Task: estimate the Boltzmann equation in r2SCAN+rVV10 result for tetragonal HgCuAgGeSe4 in #82 (temperature: 300).
Answer: r2SCAN BTE mode-averaged phonon linewidth normalized by frequency at 300 K 6.90 % and wave-like tunneling fraction of the lattice thermal conductivity at 300 K from the Boltzmann transport equation with r2SCAN 28.00 %

Q: What does Boltzmann equation in r2SCAN give for tetragonal Os2CaO6 in #136 (temperature: 300, grain: 50)?
A: The r2SCAN BTE mode-averaged phonon linewidth normalized by frequency at 300 K is 0.92 % and the wave-like tunneling fraction of the lattice thermal conductivity at 300 K from the Boltzmann transport equation with r2SCAN is 1.24 %.